First-principles data

| Compound | Symmetry | System | Functional | Remark | Result | measured |
|---|---|---|---|---|---|---|
| cerium palladium antimonide (CePdSb2) | P4/nmm | (100) surface, CePdSb2 termination above CePdSb2 | DFT (r2SCAN) | - | WF 3.9 eV | - |
| Rb2CrCl4 | I4/mmm | - | r²SCAN+U+rVV10 | - | rigidity modulus 9.7 GPa; Young's modulus 25.8 GPa; Poisson's ratio (μ) 0.33; crystal density 3.06 g/cm3; K 25.0 GPa; universal anisotropic index 1.7 | Rb2CrCl4 (phase not stated): density 2.91 g/cm³ |
| BP(110)/cubic HfO2(111) interface | - | - | r²SCAN+rVV10 | - | work of separation (WoS) 1.58 J m-2; shortest interatomic distance across the interface 1.44 angstrom; dipole potential step across the interface 1.43 eV | - |
| MnAl5 intermetallic | P-62m | - | DFT (r2SCAN) | - | volume per atom 15 Å^3/atom | - |
| Sc5Mo intermetallic | Cm | - | DFT (r2SCAN) | - | mean Bader effective charge Q_B of Sc 0.68 e; mean Bader effective charge Q_B of Mo -3.42 e | - |
| potassium gallium telluride (KGaTe2) | I-42d | - | DFT (r2SCAN) | - | crystal density 4.151 g/cm3; mean nearest-neighbor separation 2.848 angstrom; cell parameter a 7.875 angstrom; length of lattice vector c 9.393 angstrom; avg. NN distance at the K site (4 neighbors) 3.504 angstrom | - |
| yttrium iridium copper germanide (YIrCuGe2) | I-4m2 | - | DFT (r2SCAN) | - | calculated energy band gap 0.0 eV | - |
| SrPd4In intermetallic | F-43m | - | DFT (r2SCAN) | - | CIELAB lightness L* 83; redness (a*) -1; CIE 1976 b* coordinate -1; chroma C* 1 | - |
| ordered Ta0.5Nb1.5Ru | Cmmm | - | DFT (r2SCAN) | - | DOS at the Fermi level 0.45 per eV per atom | - |
| thallium yttrium titanium sulfide (Tl3Y3TiS8) | R-3m | - | r²SCAN+rVV10 | - | calculated minimum direct band gap 0.56 eV; calculated SOC-corrected band gap 0.54 eV | - |
| VSi2 (vanadium disilicide) | Ccce | spin-orbit: if heavy | isotropic Eliashberg theory in r²SCAN | - | T_c from the isotropic Eliashberg equations using r2SCAN with any SOC correction applied 0.4 K | - |
| a-Al14.3Sr11.4Si8.4Mg8O57.8 | - | - | hybrid DFT (HSE06) | a learned potential made the glass | calculated E_g including tail states 4.894 eV | - |
| AgZr(BO3)2 | C2/c | - | DFT (r2SCAN) | - | Neel temperature 29 K; magnetic transition temperature (MFA) 101 K; θ_CW -97 K; magnon band width 53 meV; highest magnon speed 24 km/s; minimum spin-wave velocity 6.1 km/s | - |
| ytterbium osmium germanide (Yb4Os7Ge6) | Im-3m | - | DFT (r2SCAN) | - | net magnetization 0.0 μB per atom | - |
| Ti6Co7Ga16 intermetallic | I4/mmm | - | DFT (r2SCAN) | - | Ga 4p orbital occupancy per atom 2.3; centroid of the occupied Ga 4p PDOS (E_F = 0) -3.98 eV | - |
| EuPSe3 | P21/c | - | hybrid DFT (HSE06) | - | high-frequency relative permittivity 6.26; optical index n 2.50; refractive index anisotropy (Δn) 0.043; R (below E_g) 0.184; electronic polarizability α_e 19.6 Å³ per formula unit | - |
| potassium silver tin bromide (K2AgSnBr6) | I4/m | - | r²SCAN+rVV10 | - | Re ε_r at 633 nm wavelength 2.0; Im(ε) at 633 nm 3.0 | - |
| pyrochlore yttrium dititanate | Fd-3m | Ti 2p3/2 core-level photoemission | hybrid DFT (HSE06) | - | core-level binding energy referenced to the VBM 455.38 eV | - |
| P6/mmm SrPd5(10-10) on I4/mmm Sr4As2O(110) | - | - | r²SCAN+rVV10 | this method failed a lab check: work of separation | work of separation (WoS) 1.91 J m-2 | - |
| GaP(100) with a WNi4 overlayer | - | - | DFT (r2SCAN) | - | interface energy E_int 0.37 J m-2 | - |
| NaHgPO4 | Cmcm | - | DFT (r2SCAN) | - | net magnetization 0.0 μB per atom | - |
| sapphire (alumina) | - | rhenium replacing aluminum | r²SCAN with HSE06 band edges | - | N_unpaired (q = -2) 0.00 | - |
| Sn3S4Se2 | C2/m | uniaxial strain ∥ [010]: -1.5% | rVV10 | - | softest optical mode frequency at q = 0 (negative if unstable) 43.79 cm⁻¹ | - |
| zirconium chromium aluminum silicide (Zr3CrAl3Si2) | P-62m | - | LDA (VWN) | - | density of electronic states g(E) within roughly 0.2 eV on either side of the Fermi level 0.715 states/eV per atom; spin polarization near the Fermi level -11.78 %; maximum site-projected spin moment 1.101 Bohr magnetons | - |